Calculated properties

EuNi$_3$Cu$_2$ (P6/mmm, #191) by r2SCAN -> unit cell volume (Z = 1) 84.78 Å³
Al$_8$P$_2$As$_3$Sb$_3$ (P3m1, #156) by MACE-MPA-0 (machine-learned potential) -> unit cell volume 397.7 Å³, number of atoms in the cell 16
CuAu-ordered GaAlAs$_2$ by PET-OMat-S (machine-learned potential) -> unit cell volume (4 atoms) 94.71 Å³
Ba$_2$CaMoO$_6$ (Fm$\bar{3}$m, #225) by r2SCAN -> unit cell volume 590.8 Å³, number of formula units Z 4
InGa$_5$N$_5$Sb (P3m1, #156) by GFN1-xTB (tight binding) -> unit cell volume 180.0 Å³, number of formula units Z 1
Al9Y3N2 (P-3m1) by r²SCAN+D3(BJ) -> unit cell volume (Z = 1) 254.9 Å³
CaSO4 (P213) by r2SCAN -> unit cell volume 386.2 Å³, number of atoms in the cell 24, volume per atom 16.09 Å³
Pt3Si4 (Pnma) by r2SCAN -> unit cell volume (28 atoms) 442.4 Å³
ScIn$_3$Al$_2$N$_6$ (Cm, #8) by PET-OMat-S (machine-learned potential) -> unit cell volume 333.0 Å³, number of formula units Z 2
BaLaAlO$_4$ (I4mm, #107) by r2SCAN -> unit cell volume (14 atoms) 190.1 Å³
W$_2$RuPt (I4/mmm, #139) by LDA -> unit cell volume (Z = 2) 116.1 Å³, volume per atom 14.51 Å³
TiIrZn$_2$ (F$\bar{4}$3m, #216) by PBEsol -> unit cell volume 224.9 Å³, number of formula units Z 4
Ta$_5$Ti$_3$Si$_8$ (Cm, #8) by PET-OMAD-S (machine-learned potential) -> unit cell volume (32 atoms) 473.8 Å³, volume per atom 14.81 Å³
FrAt (francium astatide) (Pm$\bar{3}$m, #221) by r²SCAN+D3(BJ)-ATM -> unit cell volume (2 atoms) 107.2 Å³, volume per atom 53.61 Å³
V3Mo2F12 (P-31m) by r²SCAN+U -> unit cell volume (Z = 1) 250.9 Å³
Sc$_2$PAsO$_8$ (Cmmm, #65) by HSE06 -> unit cell volume (Z = 2) 239.8 Å³
BeCdGe2P4 (I-4) by PET-OMAD-S (machine-learned potential) -> unit cell volume (Z = 2) 313.4 Å³
ZrSn$_2$S$_6$ (C2/m, #12) by SevenNet-0+D3(BJ) (machine-learned potential) -> unit cell volume 398.4 Å³, number of atoms in the cell 18, volume per atom 22.14 Å³
HfRuIrGa (F$\bar{4}$3m, #216) by PET-OMAD-S (machine-learned potential) -> unit cell volume (16 atoms) 241.1 Å³, volume per atom 15.07 Å³
Hf$_2$ZrAl (P6$_3$/mmc, #194) by r2SCAN -> unit cell volume (8 atoms) 171.1 Å³, volume per atom 21.39 Å³
BaCdTi2O6 (R3) by r2SCAN -> unit cell volume (hexagonal axes, Z = 3) 367.2 Å³, volume per atom 12.24 Å³
LiTaN$_2$ (I4$_1$/amd, #141) by PBE -> unit cell volume 163.0 Å³, number of formula units Z 4, volume per atom 10.19 Å³
CoNi$_2$Ge (P4/mmm, #123) by PET-OMat-S (machine-learned potential) -> unit cell volume (Z = 1) 45.23 Å³
VPd$_6$Te (P4/mmm, #123) by r2SCAN -> unit cell volume (8 atoms) 125.4 Å³